Calculated properties

* ICl3 (space group P21/c), O on Cl's site, site 4e at 0.25 0.75 0.3: r2SCAN+rVV10 with HSE06 band edges ZPL position for electron capture by a center of charge 0 1.31 eV, E<sub>rel</sub> (e⁻ capture at q = 0) 0.76 eV, mean phonon energy ħω for electron capture at q = 0 38 meV, Huang–Rhys factor S (lower bound, electron capture, q = 0) 19.8, classical energy barrier to non-radiative electron capture by the defect in charge state 0 0.10 eV, PL peak position for radiative electron capture by the 0 charge state 0.55 eV
* polar orthorhombic hafnium oxide (space group Pca2<sub>1</sub>, No. 29), Nb replacing Hf (NbHf): r2SCAN with HSE06 band edges zero-phonon transition energy for hole capture by the q = 0 defect 3.73 eV, Franck–Condon relaxation energy on hole trapping by the 0 charge state 0.93 eV, mean phonon energy ħω for hole capture at q = 0 73 meV, Huang–Rhys factor S (lower bound, hole capture, q = 0) 12.7, crossing-point barrier for nonradiative multiphonon hole capture by the center in charge state 0 2.11 eV, emission peak energy for radiative hole capture in charge state 0 2.80 eV
* Zn<sub>4</sub>V<sub>2</sub>O<sub>9</sub> (space group P2<sub>1</sub>, No. 4), O self-interstitial (O<sub>i</sub>): r2SCAN with HSE06 band edges zero-phonon transition energy for hole capture by the q = -1 defect 2.30 eV, crossing-point barrier for nonradiative multiphonon hole capture by the center in charge state -1 0.04 eV
* orthorhombic yttrium cobaltite, vanadium replacing Co: r2SCAN with HSE06 band edges zero-phonon transition energy for hole capture by the q = 0 defect 2.31 eV, Franck–Condon relaxation energy on hole trapping by the 0 charge state 0.76 eV, mean phonon energy ħω for hole capture at q = 0 59 meV, Huang–Rhys factor S (lower bound, hole capture, q = 0) 12.9, crossing-point barrier for nonradiative multiphonon hole capture by the center in charge state 0 0.79 eV, emission peak energy for radiative hole capture in charge state 0 1.55 eV